Calculated properties

Q: What does r2SCAN+rVV10 give for C₁₂H₁₈Cl₂N₂PdS [P-1, No. 2]?
A: The me* (DOS) is 9.7 m_0, the effective density of states for electrons at room temperature is 7.6e+20 per cm³, the E_CB2 − E_CB1 is 0.01 eV, the hole eff. mass is 6.7 m_0, the effective hole mass for density of states calculations is 5.7 m_0 and the effective density of states at the valence band edge at room temperature is 3.4e+20 per cm³.

Q: What does r2SCAN+U give for Mg3Fe2O7 [Cmc21]?
A: The me* (DOS) is 9.7 m_0, the effective density of states for electrons at room temperature is 7.6e+20 per cm³, the energy distance to the next-lowest conduction band with the same spin orientation is 0.00 eV, the hole eff. mass is 2.8 m_0, the effective hole mass for density of states calculations is 3.2 m_0 and the effective density of states at the valence band edge at room temperature is 1.4e+20 per cm³.

Q: What does r2SCAN give for TiSn2O6 [P42/mnm]?
A: The me* (DOS) is 1.2 m_0, the effective density of states for electrons at room temperature is 3.2e+19 per cm³, the E_CB2 − E_CB1 is 0.86 eV, the hole eff. mass is 1.6 m_0, the effective hole mass for density of states calculations is 1.6 m_0 and the effective density of states at the valence band edge at room temperature is 5.1e+19 per cm³.

Q: What does r2SCAN give for As₂P [P1, No. 1]?
A: The me* (DOS) is 0.78 m_0, the effective density of states for electrons at room temperature is 1.7e+19 per cm³, the E_CB2 − E_CB1 is 0.23 eV, the hole eff. mass is 0.60 m_0, the effective hole mass for density of states calculations is 0.63 m_0 and the effective density of states at the valence band edge at room temperature is 1.3e+19 per cm³.

Q: What does r2SCAN+rVV10 give for Au₂I₄RbTl [I222, No. 23]?
A: The me* (DOS) is 2.7 m_0, the effective density of states for electrons at room temperature is 1.1e+20 per cm³, the E_CB2 − E_CB1 is 0.79 eV, the hole eff. mass is 1.5 m_0, the effective hole mass for density of states calculations is 2.2 m_0 and the effective density of states at the valence band edge at room temperature is 8.2e+19 per cm³.

Task: estimate the r2SCAN+U+rVV10 result for Cl₆NiSn [P-31c, No. 163].
Answer: me* (DOS) 1.5 m_0, effective density of states for electrons at room temperature 4.8e+19 per cm³, energy distance to the next-lowest conduction band with the same spin orientation 0.14 eV, hole eff. mass 7.7 m_0, effective hole mass for density of states calculations 14 m_0 and effective density of states at the valence band edge at room temperature 1.3e+21 per cm³

Task: estimate the r2SCAN result for GdO₆PdSb [P312, No. 149].
Answer: me* (DOS) 2.6 m_0, effective density of states for electrons at room temperature 1e+20 per cm³, energy distance to the next-lowest conduction band with the same spin orientation 0.30 eV, energy separation to the opposite-spin conduction band minimum 0.06 eV, hole eff. mass 3.5 m_0 and effective hole mass for density of states calculations 8.6 m_0

Task: estimate the r2SCAN+rVV10 result for AcGeIMg [R-3m, No. 166].
Answer: me* (DOS) 1.4 m_0, effective density of states for electrons at room temperature 4e+19 per cm³, E_CB2 − E_CB1 0.15 eV, hole eff. mass 3.1 m_0, effective hole mass for density of states calculations 5.1 m_0 and effective density of states at the valence band edge at room temperature 2.9e+20 per cm³